r2SCAN predicts that ZnRhF7 (space group Imma, #74) has a mean Bader charge on zinc atoms of 1.58 e, a mean Bader charge on rhodium atoms of 2.28 e and a mean Bader charge on fluorine atoms of -0.55 e.

r2SCAN gives Li2AuVO2 (space group P-3m1, #164) a mean Bader charge on lithium atoms of 0.88 e, a mean Bader charge on gold atoms of -0.71 e, a mean Bader charge on vanadium atoms of 1.79 e and a mean Bader charge on oxygen atoms of -1.42 e.

r²SCAN+rVV10 predicts that SrPb2Br6 (space group R-3m, #166) has a mean Bader charge on strontium atoms of 1.58 e, a mean Bader charge on lead atoms of 1.20 e and a mean Bader charge on bromine atoms of -0.66 e.

r2SCAN gives Sc2MgTi (space group P4/mmm, #123) a mean Bader charge on scandium atoms of 0.97 e, a mean Bader charge on magnesium atoms of -0.28 e and a mean Bader charge on titanium atoms of -1.65 e.

r²SCAN+U gives LaCu3Pd4O12 (space group Im-3, #204) a mean Bader charge on lanthanum atoms of 2.18 e, a mean Bader charge on copper atoms of 1.23 e, a mean Bader charge on palladium atoms of 1.44 e and a mean Bader charge on oxygen atoms of -0.97 e.

r2SCAN predicts that Ni14CuSi (space group Amm2, #38) has a mean Bader charge on nickel atoms of -0.03 e, a mean Bader charge on copper atoms of 0.01 e and a mean Bader charge on silicon atoms of 0.35 e.

r2SCAN predicts that Lu2Co2Al (space group Immm) has a mean Bader charge on lutetium atoms of 1.42 e, a mean Bader charge on cobalt atoms of -1.69 e and a mean Bader charge on aluminum atoms of 0.55 e.

r2SCAN predicts that SrMg6Zn6 (space group Immm) has a mean Bader charge on strontium atoms of 1.20 e and a mean Bader charge on zinc atoms of -1.42 e.

r²SCAN+rVV10 predicts that Gd6IrCl11 (space group C2/m, #12) has a mean Bader charge on gadolinium atoms of 1.81 e, a mean Bader charge on iridium atoms of -2.48 e and a mean Bader charge on chlorine atoms of -0.76 e.

r2SCAN gives Y2Co3Al (space group P63/mmc, #194) a mean Bader charge on yttrium atoms of 1.45 e, a mean Bader charge on cobalt atoms of -0.96 e and a mean Bader charge on aluminum atoms of -0.04 e.

r2SCAN gives Nb2V2W3 (space group C2/m) a mean Bader charge on niobium atoms of 0.46 e, a mean Bader charge on vanadium atoms of 0.57 e and a mean Bader charge on tungsten atoms of -0.69 e.

r2SCAN gives Ba5Sr (space group Cmmm, #65) a mean Bader charge on barium atoms of 0.11 e and a mean Bader charge on strontium atoms of -0.57 e.

r2SCAN gives Ba2AgAu (space group P21/m, #11) a mean Bader charge on barium atoms of 1.15 e, a mean Bader charge on silver atoms of -1.03 e and a mean Bader charge on gold atoms of -1.27 e.

r2SCAN predicts that MoNiIr (space group P21/m, #11) has a mean Bader charge on molybdenum atoms of 0.86 e, a mean Bader charge on nickel atoms of -0.09 e and a mean Bader charge on iridium atoms of -0.77 e.

r2SCAN predicts that Y2Ti2O7 (space group Cmc21, #36) has a mean Bader charge on yttrium atoms of 2.29 e, a mean Bader charge on titanium atoms of 2.29 e and a mean Bader charge on oxygen atoms of -1.31 e.

r2SCAN gives Sc4Nb2Si3C3 (space group C2/c, #15) a mean Bader charge on scandium atoms of 1.63 e, a mean Bader charge on niobium atoms of 1.43 e, a mean Bader charge on silicon atoms of -1.10 e and a mean Bader charge on carbon atoms of -2.03 e.